DFT results

compound, space group, measured, functional, remark, result
BaSbAs2, C2/m, -, r²SCAN+rVV10, -, distance to the convex hull 0.0 meV/atom; atomisation energy per atom 3.56 eV atom⁻¹; DOS at the Fermi level 0.05 per eV per atom; Sommerfeld constant without mass enhancement 0.52 mJ/(mol K²); mass density 5.73 g/cm^3; heat of formation with spin-orbit effects included -0.777 eV atom⁻¹
La2NiRh3As4, P-4m2, -, DFT-r2SCAN, -, distance to the convex hull 34 meV/atom; atomisation energy per atom 5.03 eV atom⁻¹; DOS at the Fermi level 0.61 per eV per atom; Sommerfeld constant without mass enhancement 14.3 mJ/(mol K²); mass density 8.53 g/cm^3
BaAu4Al, C2/m, -, DFT-r2SCAN, -, distance to the convex hull 85 meV/atom; atomisation energy per atom 3.77 eV atom⁻¹; DOS at the Fermi level 0.30 per eV per atom; Sommerfeld constant without mass enhancement 4.20 mJ/(mol K²); mass density 11.47 g/cm^3; heat of formation with spin-orbit effects included -0.548 eV atom⁻¹
Ti2MnIr, Fm-3m, -, DFT-r2SCAN, -, distance to the convex hull 0.0 meV/atom; atomisation energy per atom 5.61 eV atom⁻¹; DOS at the Fermi level 0.20 per eV per atom; Sommerfeld constant without mass enhancement 1.88 mJ/(mol K²); mass density 10.22 g/cm^3; heat of formation with spin-orbit effects included -0.685 eV atom⁻¹
Ni8Ga2Si, C2/m, -, DFT-r2SCAN, -, distance to the convex hull 70 meV/atom; atomisation energy per atom 4.61 eV atom⁻¹; DOS at the Fermi level 0.80 per eV per atom; Sommerfeld constant without mass enhancement 20.8 mJ/(mol K²); mass density 8.77 g/cm^3
Fe2Ir6Zn, P4_2/mnm, -, DFT-r2SCAN, -, distance to the convex hull 95 meV/atom; atomisation energy per atom 6.02 eV atom⁻¹; DOS at the Fermi level 0.84 per eV per atom; Sommerfeld constant without mass enhancement 17.91 mJ/(mol K²); mass density 17.79 g/cm^3; heat of formation with spin-orbit effects included -0.073 eV atom⁻¹
LiMgPdSn-type CrFeCoAl, -, -, DFT-r2SCAN, -, distance to the convex hull 173 meV/atom; atomisation energy per atom 4.22 eV atom⁻¹; DOS at the Fermi level 0.15 per eV per atom; Sommerfeld constant without mass enhancement 1.40 mJ/(mol K²); mass density 6.80 g/cm^3
SrCa3Au, Cm, -, DFT-r2SCAN, -, distance to the convex hull 33 meV/atom; atomisation energy per atom 2.66 eV atom⁻¹; DOS at the Fermi level 0.85 per eV per atom; Sommerfeld constant without mass enhancement 10.05 mJ/(mol K²); mass density 3.62 g/cm^3; heat of formation with spin-orbit effects included -0.378 eV atom⁻¹
Sc6Ru5Cu, Immm, -, DFT-r2SCAN, -, distance to the convex hull 0.0 meV/atom; atomisation energy per atom 5.53 eV atom⁻¹; DOS at the Fermi level 0.55 per eV per atom; Sommerfeld constant without mass enhancement 15.5 mJ/(mol K²); mass density 7.10 g/cm^3
HfNb2Ir, F-43m, -, DFT-r2SCAN, -, distance to the convex hull 97 meV/atom; atomisation energy per atom 7.04 eV atom⁻¹; DOS at the Fermi level 0.78 per eV per atom; Sommerfeld constant without mass enhancement 7.36 mJ/(mol K²); mass density 13.35 g/cm^3; heat of formation with spin-orbit effects included -0.465 eV atom⁻¹
IrPdZnAl, P4mm, -, DFT-r2SCAN, -, distance to the convex hull 76 meV/atom; atomisation energy per atom 4.81 eV atom⁻¹; DOS at the Fermi level 0.21 per eV per atom; Sommerfeld constant without mass enhancement 1.96 mJ/(mol K²); mass density 11.85 g/cm^3; heat of formation with spin-orbit effects included -0.726 eV atom⁻¹
MgHf2Ir3, P4/mmm, -, DFT-r2SCAN, -, distance to the convex hull 70 meV/atom; atomisation energy per atom 6.85 eV atom⁻¹; DOS at the Fermi level 0.36 per eV per atom; Sommerfeld constant without mass enhancement 5.10 mJ/(mol K²); mass density 15.94 g/cm^3; heat of formation with spin-orbit effects included -0.879 eV atom⁻¹
AgCu2GaS4, I-42m, -, DFT-r2SCAN, -, distance to the convex hull 42 meV/atom; atomisation energy per atom 3.59 eV atom⁻¹; DOS at the Fermi level 0.78 per eV per atom; Sommerfeld constant without mass enhancement 14.72 mJ/(mol K²); mass density 4.67 g/cm^3
Sc2Pt, P-62m, -, DFT-r2SCAN, -, distance to the convex hull 55 meV/atom; atomisation energy per atom 5.57 eV atom⁻¹; DOS at the Fermi level 1.04 per eV per atom; Sommerfeld constant without mass enhancement 7.38 mJ/(mol K²); mass density 7.72 g/cm^3; heat of formation with spin-orbit effects included -0.994 eV atom⁻¹
AgTi2Se4, P2/m, -, DFT-r2SCAN, -, distance to the convex hull 44 meV/atom; atomisation energy per atom 4.26 eV atom⁻¹; DOS at the Fermi level 0.49 per eV per atom; Sommerfeld constant without mass enhancement 8.12 mJ/(mol K²); mass density 5.62 g/cm^3
KNp2Se6, Immm, -, r²SCAN+rVV10, -, distance to the convex hull 0.0 meV/atom; atomisation energy per atom 4.40 eV atom⁻¹; DOS at the Fermi level 0.40 per eV per atom; Sommerfeld constant without mass enhancement 8.46 mJ/(mol K²); mass density 6.54 g/cm^3; heat of formation with spin-orbit effects included -1.373 eV atom⁻¹
Sc5Mg2Ni2Rh, P4/mbm, -, DFT-r2SCAN, -, distance to the convex hull 20 meV/atom; atomisation energy per atom 4.25 eV atom⁻¹; DOS at the Fermi level 0.68 per eV per atom; Sommerfeld constant without mass enhancement 15.9 mJ/(mol K²); mass density 4.25 g/cm^3
Mg2IrAu, P4/mmm, -, DFT-r2SCAN, -, distance to the convex hull 0.0 meV/atom; atomisation energy per atom 4.00 eV atom⁻¹; DOS at the Fermi level 0.21 per eV per atom; Sommerfeld constant without mass enhancement 1.96 mJ/(mol K²); mass density 11.45 g/cm^3; heat of formation with spin-orbit effects included -0.501 eV atom⁻¹
Sr6AgGa, I4/mmm, -, DFT-r2SCAN, -, distance to the convex hull 32 meV/atom; atomisation energy per atom 2.23 eV atom⁻¹; DOS at the Fermi level 0.53 per eV per atom; Sommerfeld constant without mass enhancement 10.08 mJ/(mol K²); mass density 3.47 g/cm^3
Pd8AgTe2, Cm, -, DFT-r2SCAN, -, distance to the convex hull 40 meV/atom; atomisation energy per atom 3.84 eV atom⁻¹; DOS at the Fermi level 0.51 per eV per atom; Sommerfeld constant without mass enhancement 13.3 mJ/(mol K²); mass density 10.77 g/cm^3; heat of formation with spin-orbit effects included -0.172 eV atom⁻¹
LaRuPtGe2, P4/nmm, -, DFT-r2SCAN, -, distance to the convex hull 3 meV/atom; atomisation energy per atom 5.63 eV atom⁻¹; DOS at the Fermi level 0.42 per eV per atom; Sommerfeld constant without mass enhancement 5.00 mJ/(mol K²); mass density 10.14 g/cm^3; heat of formation with spin-orbit effects included -0.888 eV atom⁻¹
K4Pu3ZrSe8, R-3m, -, r²SCAN+rVV10, -, distance to the convex hull 11 meV/atom; atomisation energy per atom 4.42 eV atom⁻¹; DOS at the Fermi level 0.55 per eV per atom; Sommerfeld constant without mass enhancement 20.6 mJ/(mol K²); mass density 5.77 g/cm^3; heat of formation with spin-orbit effects included -1.745 eV atom⁻¹
Fe2Rh5Cu, I4/mmm, -, DFT-r2SCAN, -, distance to the convex hull 75 meV/atom; atomisation energy per atom 5.12 eV atom⁻¹; DOS at the Fermi level 0.65 per eV per atom; Sommerfeld constant without mass enhancement 12.24 mJ/(mol K²); mass density 10.75 g/cm^3
palladium diarsenide (PdAs2), Pnnm, PdAs2 (Pa-3): density 7.9 g/cm³, DFT-r2SCAN, -, distance to the convex hull 22 meV/atom; atomisation energy per atom 3.60 eV atom⁻¹; DOS at the Fermi level 0.26 per eV per atom; Sommerfeld constant without mass enhancement 1.80 mJ/(mol K²); mass density 7.53 g/cm^3
ZrCoIrZn, F-43m, -, DFT-r2SCAN, -, distance to the convex hull 122 meV/atom; atomisation energy per atom 5.24 eV atom⁻¹; DOS at the Fermi level 0.35 per eV per atom; Sommerfeld constant without mass enhancement 3.28 mJ/(mol K²); mass density 11.31 g/cm^3; heat of formation with spin-orbit effects included -0.477 eV atom⁻¹
VNiPt4, Cmmm, -, DFT-r2SCAN, -, distance to the convex hull 0.0 meV/atom; atomisation energy per atom 5.74 eV atom⁻¹; DOS at the Fermi level 0.90 per eV per atom; Sommerfeld constant without mass enhancement 12.66 mJ/(mol K²); mass density 17.46 g/cm^3; heat of formation with spin-orbit effects included -0.387 eV atom⁻¹
Li3NdBi2, P-3m1, -, DFT-r2SCAN, 4f levels left out, distance to the convex hull 0.0 meV/atom; DOS at the Fermi level 0.03 per eV per atom; Sommerfeld constant without mass enhancement 0.36 mJ/(mol K²); mass density 6.80 g/cm^3; heat of formation with spin-orbit effects included -0.821 eV atom⁻¹
Ag2I2Cl5, C2/m, -, r²SCAN+rVV10, -, distance to the convex hull 92 meV/atom; atomisation energy per atom 2.14 eV atom⁻¹; DOS at the Fermi level 0.39 per eV per atom; Sommerfeld constant without mass enhancement 8.28 mJ/(mol K²); mass density 3.75 g/cm^3; heat of formation with spin-orbit effects included -0.382 eV atom⁻¹
Zr3NiAl2C, Fd-3m, -, DFT-r2SCAN, -, distance to the convex hull 0.0 meV/atom; atomisation energy per atom 5.98 eV atom⁻¹; DOS at the Fermi level 0.46 per eV per atom; Sommerfeld constant without mass enhancement 7.63 mJ/(mol K²); mass density 5.95 g/cm^3
HgBiAs, Cmcm, -, r²SCAN+rVV10, -, distance to the convex hull 74 meV/atom; atomisation energy per atom 2.07 eV atom⁻¹; DOS at the Fermi level 0.32 per eV per atom; Sommerfeld constant without mass enhancement 2.25 mJ/(mol K²); mass density 10.15 g/cm^3; heat of formation with spin-orbit effects included 0.070 eV atom⁻¹
Sc5ZrSb6, C2/m, -, r²SCAN+rVV10, -, distance to the convex hull 9 meV/atom; atomisation energy per atom 4.72 eV atom⁻¹; DOS at the Fermi level 0.25 per eV per atom; Sommerfeld constant without mass enhancement 7.1 mJ/(mol K²); mass density 5.80 g/cm^3; heat of formation with spin-orbit effects included -1.073 eV atom⁻¹
SrPtAu, Imma, -, DFT-r2SCAN, -, distance to the convex hull 68 meV/atom; atomisation energy per atom 4.43 eV atom⁻¹; DOS at the Fermi level 0.24 per eV per atom; Sommerfeld constant without mass enhancement 1.74 mJ/(mol K²); mass density 12.57 g/cm^3; heat of formation with spin-orbit effects included -0.788 eV atom⁻¹